According to r2SCAN meta-GGA, amorphous Hf92Zr8 oxide (remark: a learned potential made the glass) has a low-frequency dielectric constant of 20.886.
According to HSE06+BSE, ordered Al0.5In0.5O (space group I4mm) has a RI at 589 nm (incl. excitons) of 2.487.
At the HSE06 hybrid DFT level, WRu3 (space group P6_3/mmc) shows a computed E_g of 0.00 eV.
According to r2SCAN meta-GGA, Fe2CoRh (space group P4/mmm) has a real part ε_1 of the complex permittivity for 633 nm light of 4.8 and an ε_2 at 633 nm of 20.
According to r²SCAN with spin–orbit coupling, RbKGeBr4 (space group I4mm) has a magnitude of the valence-band spin splitting of 0.00 meV, a linear spin-splitting coefficient for holes of 0.12 eV Å, a conduction-band spin splitting of 0.00 meV and a k-linear conduction-band spin-splitting coefficient of 0.11 eV Å.
According to r²SCAN+rVV10 with HSE06 band edges, LiAlGe(100) on a BaCu2O2(001) substrate has a valence band lineup (LiAlGe measured from BaCu2O2) of 2.64 eV and a conduction band lineup (LiAlGe measured from BaCu2O2) of 0.38 eV.
At the r²SCAN+U+rVV10 level, TlMoCl6 (space group R-3m) shows a Curie temperature T_C of 11 K, a mean-field ordering temperature of 16 K, a Curie–Weiss temperature of 16 K, a spin-wave bandwidth of 17 meV, a spin stiffness D of 41 meV Å² and an exchange stiffness coefficient of 0.08 pJ/m.
At the HSE06 hybrid DFT level, Ba2CaAmO6 (space group P2_1/c) shows a computed E_g of 2.39 eV.
At the r²SCAN+rVV10 level, α-copper gallium oxide shows a r2SCAN-BTE κ_l ∥ a at 300 K of 25.84 W m-1 K-1, a κ_L along b at 300 K (r2SCAN, phonon BTE) of 25.84 W m-1 K-1, a c-axis lattice thermal conductivity at 300 K from the Boltzmann transport equation with r2SCAN of 47.10 W m-1 K-1, a phonon MFP at 50% of cumulative κ_L at 300 K from the Boltzmann transport equation with r2SCAN of 130.6 nm, a κ_L (avg., isotopically pure, 300 K, r2SCAN-BTE) of 33.58 W m-1 K-1 and a four-phonon scattering fraction for heat-carrying modes at 300 K from the Boltzmann transport equation with r2SCAN of 13.3 %.
According to r2SCAN meta-GGA, a neutral yttrium monovacancy in perovskite YRuO3 (under yttrium-rich conditions) has an E_form of 7.79 eV.
According to r2SCAN meta-GGA, Hf4C2TeS (space group P-6m2) has a bulk elastic modulus of 164 GPa.
According to r²SCAN+rVV10, CaPb2SnBr8 (space group P2/m) has an electric field gradient (EFG) V_zz at calcium nuclei of -0.59 ×10²¹ V/m², a η of the EFG at Ca of 0.69, an abs(C_Q) for Ca of 0.586 MHz, a highest Ca NQR frequency of 0.119 MHz, an electric field gradient (EFG) V_zz at lead nuclei of -4.33 ×10²¹ V/m² and a η of the EFG at Pb of 0.56.
According to HSE06 hybrid DFT, Sc4AuGa3 (space group Pmm2) has a N(E) within ~0.4 eV of E_F of 0.556 states/eV per atom.
At the r²SCAN+U level, NiGeF6 (space group R-3) shows a computed minimum direct energy gap of 5.30 eV.
At the r2SCAN meta-GGA level, Pr2O2(CN2) (space group P-3m1) (remark: without LO-TO splitting) shows a highest-frequency Γ mode without LO–TO splitting of 2101 cm⁻¹.
According to r²SCAN+rVV10, SrCaZnBi2 (space group Cmc2_1) (remark: without LO-TO splitting) has a highest-frequency Γ mode without LO–TO splitting of 230 cm⁻¹.
At the r2SCAN meta-GGA level, Mg3Ni2In2 (space group R-3m) shows a modulus of rigidity (G) of 33.3 GPa, a tensile modulus of 87.0 GPa, a Poisson ratio of 0.31, a ρ of 5.66 g/cm^3, a K of 72.0 GPa and a universal elastic anisotropy (A_U) of 0.54.
At the r²SCAN+rVV10 level, ordered CaBr0.5Cl1.5 (space group R-3m) shows an exfoliation energy of 9.9 meV/Å², an exfoliation energy per atom of 49 meV/atom, a monolayer E_vac − E_VBM of 8.33 eV and a 1L electron affinity of 2.34 eV.
According to r2SCAN meta-GGA, CaCu4As3 (space group P4/mmm) has a D(E_F) of 0.26 per eV per atom.
At the vdW-DF-C09 level, La4GeP2Se (space group Imma) (remark: doubtful: it includes the strain energy of another functional's geometry) shows a formation energy from the elements of -1.55 eV atom⁻¹.
According to r²SCAN+U, RbNiAsO4 (space group R-3) has a bulk elastic modulus of 63 GPa.
According to r²SCAN+rVV10, HgInCl (space group I4/mmm) has a minimum indium–chlorine bond distance d_min of 2.83 Å and a nearest-neighbour Hg–Hg distance of 3.04 Å.
According to r2SCAN meta-GGA, ThNi2Al3 (space group P6/mmm) has a lightness (L*) of 78, a CIE 1976 a* coordinate of 1, a b* value of 9 and a C* value in CIELAB color space of 9.
At the r²SCAN+rVV10 level, Ba4PtSeBr2 (space group P2/m) shows a (ρλ)_max (worst transport axis) of 234 ×10⁻¹⁶ Ω m² and a spin polarization P of the electric current of 32 %.